Computed values

| compound | space group | case | method | remark | result |
|---|---|---|---|---|---|
| BeCd$_{3}$O$_{4}$ | Pmn2$_{1}$ | - | an optimally tuned hybrid (PBE-based, with a spin-orbit correction) | - | computed difference between the minimum direct gap and the fundamental gap with the optimally tuned hybrid functional 0.00 eV |
| Bi$_{2}$GeO$_{5}$ | Cm | - | DFT-r2SCAN | - | Ge–O nearest-neighbor distance 1.74 Å; Bi–O nearest-neighbor distance 2.15 Å |
| In$_{2}$YKI$_{5}$Cl | P1 | - | DFT-HSE06 | - | computed minimum direct band gap 3.541 eV |
| In0.25Al0.75N/In0.375Ga0.625N on ZnO(0001) | - | - | HSE06 with spin–orbit coupling | - | computed E$_{g}$(In$_{0.25}$Al$_{0.75}$N) 3.556 eV; computed E$_{g}$(In$_{0.375}$Ga$_{0.625}$N) 1.871 eV |
| RbNiPS4 | I4/mcm | - | r2SCAN+rVV10 | - | distance to the convex hull 27 meV atom⁻¹; E$_{coh}$ 3.80 eV per atom; mass density 2.65 g/cm3 |
| Zn$_{2}$Pt$_{2}$ZrSc | P$\bar{3}$m1 | - | DFT-r2SCAN | - | CIE 1976 lightness 74; color coordinate a* 0.00; b* value -5; CIELAB chroma C* 5 |
| In$_{2}$CuAgSe$_{4}$ | I$\bar{4}$ | - | r2SCAN+rVV10 | - | G 17.1 GPa; Young's modulus (Y) 46.7 GPa; Poisson ratio 0.37; mass density 5.76 g/cm3; bulk modulus 59.4 GPa; universal anisotropy index A^U 0.99 |
| Ca$_{5}$Po$_{4}$Se | Immm | - | DFT-HSE06 | - | computed smallest valence-to-conduction band separation at the same k-point 2.26 eV; computed SOC-corrected band gap 1.27 eV; computed lowest direct energy gap with spin–orbit effects 1.58 eV |
| Be$_{2}$MgTe$_{3}$ | Cc | beryllium vacancy (VBe), position 4a, x/a = 0.5, y/b = 0.24, z/c = 0.99 | r2SCAN+rVV10 with HSE06 band edges | further charges may be stable | trap level E$_{t}$ − E$_{v}$ (1−/2−) 1.20 eV; trap depth E$_{c}$ − E$_{t}$ (1−/2−) 1.55 eV |
| IrAlFeO$_{6}$ | P$\bar{3}$1c | - | r2SCAN+U | - | formation energy per atom -1.71 eV per atom |
| SnGeSe$_{2}$ | R3m | - | HSE06+D3 | - | computed smallest valence-to-conduction band separation at the same k-point 1.17 eV; mass density 5.81 g/cm3 |
| InNaAs | C2/m | - | DFT-r2SCAN | - | cell volume per atom 26.9 Å³ per atom |